Calculations on Y2Co2Te (space group P-6m2, #187) with r2SCAN (remark: doubtful) yield a unit cell volume of 112.0 Å³, a number of atoms in the cell of 5 and a volume per atom of 22.40 Å³.
With PET-OMAD-S (machine-learned potential), we obtain for Ag3NbTe3S (space group R3m, #160) a unit cell volume (hexagonal axes) of 716.5 Å³ and a number of formula units Z of 3.
Calculations on LaHg3 (space group P6_3/mmc, #194) with r2SCAN yield a cell volume V (Z = 2) of 207.6 Å³ and a volume per atom of 25.95 Å³.
With rSCAN, we obtain for La2Sc2Si2N (space group I4/mmm, #139) a volume of the unit cell (Z = 2) of 306.2 Å³ and a volume per atom of 21.87 Å³.